First-principles data

HfZrV2Si2 (space group I4mm), on the lattice of HfZrNb2Si2
functional: r2SCAN
softest optical mode frequency at q = 0 (negative if unstable): 114.5 cm-1

LiGaW2O8 (space group P2/c)
functional: r2SCAN
average QTAIM charge of Li: 0.92 e
average QTAIM charge of Ga: 2.06 e
average QTAIM charge of W: 3.11 e
average QTAIM charge of O: -1.15 e

Li2CdSb (space group Fm-3m)
functional: r2SCAN
intensity reflection coefficient at 450 nm: 62 %
intensity reflection coefficient at 550 nm: 58 %
intensity reflection coefficient at 633 nm: 45 %
intensity reflection coefficient at 650 nm: 45 %

Zn2GeS4 (space group I-4)
functional: DD-RSH-CAM with spin-orbit coupling
calculated E_gap: 3.63 eV

Cs2Bi2MnS5 (space group Pnma)
functional: HSE06
calculated direct band gap: 2.41 eV
calculated energy gap including spin-orbit interaction: 1.80 eV

Cu3SbS3 (space group P212121)
functional: r2SCAN
electron m* (∥ c): 0.53 m₀
me* along a: 0.81 m₀
effective mass of electrons along the crystallographic b axis: 1.9 m₀

EuMg2Cu9 (space group P63/mmc)
functional: r2SCAN
plasma frequency: 4.02 eV
square root of the mean-square Fermi velocity: 4.57 ×10⁵ m/s
ρλ: 15.6 ×10⁻¹⁶ Ω m²
ωp,min: 3.08 eV
maximum plasma frequency: 5.45 eV
ρλ product along the best axis: 9.19 ×10⁻¹⁶ Ω m²

CsErCdTe3 (space group Cmcm), cadmium antisite on the cesium site (CdCs)
functional: r2SCAN+rVV10 with HSE06 band edges
emission linewidth at room temperature for electron capture by the 0 charge state: 0.46 eV